Computed values

Compound; Symmetry; Theory; Result
Gd₃NaAs₂S₂; R3̄m, no. 166; r²SCAN+rVV10; formation enthalpy -1.84 eV/atom
cadmium mercury sulfide Cd₂HgS₃; Imm2, no. 44; PBEsol; Debye temperature derived from elastic moduli 196.7 K